Simulation summary

CoPdNi4 (P3m1) was studied in EAM (force field), where its cell volume equals 70.55 Å³ and its number of formula units Z equals 1.